Q: What does r²SCAN+rVV10 give for ReSTe in P6<sub>3</sub>mc, no. 186?
A: The formation energy is -0.08 eV/atom.

Task: estimate the r2SCAN meta-GGA result for La<sub>6</sub>RhGe<sub>2</sub> in P-62m, no. 189.
Answer: magnetic moment 0.08 μB/atom

Q: What does r²SCAN+U give for Ni<sub>3</sub>AlO<sub>6</sub> in P-3m1, no. 164?
A: The calculated band gap is 0.00 eV.

Q: What does r²SCAN+rVV10 with HSE06 band edges give for Nd substituting for Cd in ordered Mg<sub>0.25</sub>Cd<sub>0.75</sub>Te in P-43m, no. 215 (under the most favorable growth conditions for the defect)?
A: The formation energy with Fermi level in mid gap is 1.16 eV.

Q: What does r²SCAN + spin-orbit coupling give for electrons as charge carriers in monoclinic BaNbF7 in P2_1/m (remark: The electrons are so heavy that they may hop rather than move in bands, which the calculation assumes)?
A: The Seebeck coefficient at 900 K (doping 1e+18 per cm³) is -860 μV/K, the Seebeck coefficient at 900 K (doping 1e+19 per cm³) is -661 μV/K, the Seebeck coefficient at 900 K (doping 1e+20 per cm³) is -462 μV/K and the Seebeck coefficient at 900 K (doping 1e+21 per cm³) is -262 μV/K.

Task: estimate the r²SCAN with HSE06 band edges result for Sn on Ba's site in Ba2Sn3O8 in C2/m (in the growth that favours it most) (remark: further charges may be stable).
Answer: formation energy with Fermi level at valence band top (charge +2) -3.19 eV, formation energy with Fermi level at valence band top (charge +1) -1.46 eV and formation energy with Fermi level at valence band top (charge 0) 0.21 eV

Q: What does HSE06 hybrid DFT give for interstitial H in GaSe2 in P1?
A: The transition level above valence band (+1/0) is 0.81 eV, the transition level below conduction band (+1/0) is 0.79 eV, the transition level above valence band (0/-1) is 1.17 eV and the transition level below conduction band (0/-1) is 0.43 eV.

Q: What does r2SCAN meta-GGA give for RhIrCuGa in F-43m, no. 216?
A: The states at the Fermi level per eV per atom of its element (Rh 4d) is 1.11, the states at the Fermi level per eV per atom of its element (Ir 5d) is 1.22, the states at the Fermi level per eV per atom of its element (Cu 3d) is 0.68, the states at the Fermi level per eV per atom of its element (Ga 4s) is 0.030 and the states at the Fermi level per eV per atom of its element (Ga 4p) is 0.13.

Task: estimate the r²SCAN + spin-orbit coupling result for Ba<sub>8</sub>Bi<sub>4</sub>O<sub>17</sub> in P1, no. 1 (remark: The undoped crystal's own electrons and holes change the coefficient by 10 μV/K or more up to 10¹⁸ per cm³ at 900 K, and the second set's often at heavier doping and lower temperature too. Those values hang on the gap, and on giving electrons and holes the same relaxation time. r2SCAN usually makes a gap too narrow. HSE06 gives these bands a gap of 1.60 eV).
Answer: undoped carriers of each sign (600 K) 1.7e+15 per cm³ and undoped carriers of each sign (900 K) 1.1e+17 per cm³

Q: What does r2SCAN meta-GGA give for Au<sub>4</sub>ZnGa in Cmc2<sub>1</sub>, no. 36?
A: The states at Fermi level with spin-orbit coupling is 0.25 per eV per atom.

Q: What does r²SCAN+rVV10 give for Tl3Bi2Cl6F3 in P321?
A: The electrons per atom (filled shells, Bi 6p) is 1.3, the band centre from the valence band top (filled shells, Bi 6p) is -3.61 eV, the electrons per atom (filled shells, Cl 3p) is 5.4, the band centre from the valence band top (filled shells, Cl 3p) is -1.63 eV, the electrons per atom (filled shells, F 2p) is 5.6 and the band centre from the valence band top (filled shells, F 2p) is -3.44 eV.

Q: What does r²SCAN+rVV10 give for a neutral missing Ga atom in delta-GaSe in P6<sub>3</sub>mc, no. 186 (Wyckoff position 2a at (0, 0, 0.08), Ga-rich limit)?
A: The formation energy is 2.66 eV.

Q: What does r2SCAN meta-GGA give for Ti<sub>8</sub>C<sub>6</sub>N in Fm-3m, no. 225?
A: The formation energy is -1.10 eV/atom.

Task: estimate the HSE06 hybrid DFT result for Na3Bi2Cl9 in P321.
Answer: calculated band gap 4.18 eV

Q: What does r²SCAN+rVV10 give for a bilayer with GaS on top of WSeS?
A: The binding energy is 15.0 meV/Å², the spacing is 3.42 Å and the interface dipole is -0.0484 eV.

Task: estimate the rVV10 result for As<sub>3</sub>PSe<sub>6</sub> in Pm, no. 6 (with the lattice vectors of As<sub>3</sub>PTe<sub>6</sub>) (remark: without LO-TO splitting).
Answer: highest zone-center phonon 322 cm-1

Task: estimate the r²SCAN+rVV10 result for BaMgSe<sub>2</sub> in Cmcm, no. 63.
Answer: electron density of states mass 0.48 m_e, effective density of conduction states at 300 K 8.3e+18 per cm³, distance to the next conduction band 0.88 eV, hole mass 0.76 m_e, hole density of states mass 1.4 m_e and effective density of valence states at 300 K 3.9e+19 per cm³

Task: estimate the r²SCAN+rVV10 result for Mg<sub>2</sub>GeSe<sub>4</sub> in I-42m, no. 121.
Answer: nearest neighbours (Ge–Se) 2.36 Å and nearest neighbours (Mg–Se) 2.57 Å

Task: estimate the r²SCAN + spin-orbit coupling result for p-type carriers in Pb<sub>2</sub>OF<sub>2</sub> in P4<sub>2</sub>/nmc, no. 137.
Answer: Seebeck coefficient at 300 K (doping 1e+18 per cm³) 735 μV/K, Seebeck coefficient at 300 K (doping 1e+19 per cm³) 537 μV/K, Seebeck coefficient at 300 K (doping 1e+20 per cm³) 342 μV/K and Seebeck coefficient at 300 K (doping 1e+21 per cm³) 167 μV/K

Q: What does r2SCAN meta-GGA give for CaIrF<sub>6</sub>·2H<sub>2</sub>O in P2<sub>1</sub>/c, no. 14?
A: The nearest neighbours (O–H) is 0.97 Å, the nearest neighbours (H–F) is 1.70 Å, the nearest neighbours (Ir–F) is 1.91 Å and the nearest neighbours (Ca–F) is 2.29 Å.

Task: estimate the r²SCAN+rVV10 result for Th<sub>3</sub>ReC<sub>4</sub> in Pmmm, no. 47.
Answer: density 11.45 g/cm³, energy above competing phases 96 meV/atom, cohesive energy 7.55 eV/atom and states at Fermi level 0.51 per eV per atom

Q: What does r2SCAN meta-GGA give for Sc4Pt2ZnGa in R-3m?
A: The volume is 18.1 Å³/atom.

Task: estimate the HSE06 hybrid DFT result for KFeCl<sub>2</sub>F in P4/mmm, no. 123.
Answer: calculated band gap 4.11 eV

Q: What does r2SCAN meta-GGA give for Rb<sub>2</sub>KRuOF<sub>5</sub> in I4mm, no. 107?
A: The electron mass (in the ab plane) is 18 m_e.

Q: What does r²SCAN+rVV10 shifted to the HSE06 gap give for ordered Ga<sub>0.5</sub>Al<sub>0.5</sub>Te in P-6m2, no. 187?
A: The refractive index at long wavelengths is 2.85, the electronic permittivity is 8.12, the refractive index at 589 nm is 3.19, the birefringence at long wavelengths is 0.149, the birefringence at 589 nm is 0.136 and the onset of direct absorption at 1 per μm is 2.42 eV.

Task: estimate the r2SCAN meta-GGA result for HoMn<sub>6</sub>Ge<sub>6</sub> in P6/mmm, no. 191.
Answer: plasma frequency 2.05 eV, rms Fermi velocity 3.22 ×10⁵ m/s, resistivity times mean free path 39.2 ×10⁻¹⁶ Ω m², lowest plasma frequency 1.25 eV, highest plasma frequency 2.35 eV and resistivity times mean free path along best axis 30.4 ×10⁻¹⁶ Ω m²

Task: estimate the HSE06 + spin-orbit coupling result for the Ge/Al<sub>0.25</sub>Ga<sub>0.75</sub>As<sub>0.9375</sub>P<sub>0.0625</sub> heterojunction, pseudomorphic on Ge(110).
Answer: hole barrier from the first layer into the second 0.777 eV, calculated first layer's gap 0.716 eV and calculated second layer's gap 1.67 eV

Q: What does PBEsol+SOC give for UTi<sub>2</sub> in Fd-3m, no. 227?
A: The density of states within about 0.2 eV of the Fermi level is 2.157 states/eV per atom.

Task: estimate the a dielectric-dependent hybrid + spin-orbit coupling result for the β-Al<sub>1.5</sub>In<sub>0.25</sub>Ga<sub>0.25</sub>O<sub>3</sub>/β-AlGaO<sub>3</sub> heterojunction, pseudomorphic on β-Al<sub>1.5</sub>In<sub>0.25</sub>Ga<sub>0.25</sub>O<sub>3</sub>(010).
Answer: electron barrier from the first layer into the second 0.160 eV, calculated first layer's gap 6.358 eV and calculated second layer's gap 6.339 eV

Task: estimate the r²SCAN+rVV10 result for L12 VRh<sub>3</sub>(110)/body-centered cubic W(110).
Answer: work of separation 5.32 J/m², shortest distance across 2.47 Å and contact potential -0.677 eV

Task: estimate the r2SCAN meta-GGA result for LaMg<sub>3</sub>Co<sub>8</sub> in R3m, no. 160.
Answer: resistivity times mean free path along worst axis 29.4 ×10⁻¹⁶ Ω m² and spin polarisation of current 39 %

Task: estimate the DFT (PBEsol) result for Al substituting for Ni (next to 1 Mn and 7 Zn) in MnNi<sub>3</sub>Zn<sub>2</sub> in P-3m1, no. 164 (1 of 18 replaced).
Answer: lattice constant a 4.033 Å, lattice constant c 9.907 Å, mean distance from the doped site to its 8 nearest neighbours 2.583 Å and change in volume per atom 1.179 %